DFT results

Cu2MnSnTe4 [I-42m], at 300 K | r²SCAN+rVV10 | single-grain lattice thermal conductivity κl (a axis, 100 nm grain) 3.2 W m⁻¹ K⁻¹ | κL along b in a single 100 nm grain 3.2 W m⁻¹ K⁻¹ | lattice thermal conductivity along the c axis within a single 100 nm grain 2.5 W m⁻¹ K⁻¹
In substituting for Si at the Ti5Si3(10-11)/Si(001) interface, incorporated dose: 1.69x10^14 at/cm2 | r²SCAN (remark: another sort of site lies lower; an idealized interface; this method failed its lab check) | change in n-type Schottky barrier height (doped − undoped) 0.34 eV
tetragonal copper cadmium germanium selenide, under biaxial strain of -3% in the (100) plane | PBEsol+D3(BJ) | V/N 22 Å³ per atom
InPtSc [P-62m] | r²SCAN | phonon cutoff energy 28 meV
Ba3Sn2O7 [I4/mmm] | r²SCAN | crystal density 6.81 g/cm³ | E_coh 5.26 eV per atom
L12 Rh3Zr | PBE0 | isotropic modulus of rigidity 137 GPa | effective isotropic Young modulus Y 346 GPa | isotropic transverse contraction ratio 0.259 | elastic constant C11 377 GPa | elastic constant C12 171 GPa | elastic constant C13 171 GPa
antiperovskite SnCa3O [Pm-3m], n-type carriers | HSE06 with spin–orbit coupling | maximum S²σ/τ at room temperature 4.5 ×10¹⁰ W/(m K² s) | maximum S²σ/τ at 600 K 12 ×10¹⁰ W/(m K² s) | maximum S²σ/τ at 900 K 21 ×10¹⁰ W/(m K² s)
C10H6CuN4NiS4 [P42/mmc] | HSE | max abs(m) in Cu atomic spheres 0.69 μ_B
CdCu2SiSeS3 [Cm], N on the Se site, growth conditions giving the lowest defect formation energy | r²SCAN with HSE06 band edges (remark: further charges may be stable) | energy of defect formation with the Fermi level at the gap centre 2.62 eV
MgSrBa2Te4 [P2/m] | HSE | theoretical band-gap energy 2.2 eV
RuSrBa2O6 [Fm-3m] | r²SCAN | R(450 nm) 30 % | R(550 nm) 21 % | R(633 nm) 22 % | R(650 nm) 22 %
NpLiSb2 [P4/nmm] | r²SCAN+rVV10 | V/N 25 Å³ per atom
molybdenum sulfide selenide [P-3m1], Ni on the Mo site, growth conditions giving the lowest defect formation energy | r²SCAN+rVV10 with HSE06 band edges (remark: further charges may be stable) | formation energy in the -4 charge state with the Fermi level at the valence band maximum 7.21 eV
Pt3RhMg [Cmcm] | r²SCAN | real dielectric function ε1(633 nm) -12 | ε2 at 633 nm 30
Rh4Cr [I4/m], uniaxial strain ε = +1% along [100] | SevenNet-0 (machine-learned potential) | lowest zone-centre optic mode frequency (negative when imaginary) 106.2 cm^-1
Ag3GaP2O8 [C2/m] | r²SCAN | 4d orbital population per Ag atom (occupied states) 9.9 | centre of gravity of the occupied Ag 4d states with respect to the top of the valence band -1.86 eV | 4s orbital population per Ga atom (occupied states) 0.5 | centre of gravity of the occupied Ga 4s states with respect to the top of the valence band -8.47 eV | 4p orbital population per Ga atom (occupied states) 0.8 | centre of gravity of the occupied Ga 4p states with respect to the top of the valence band -6.31 eV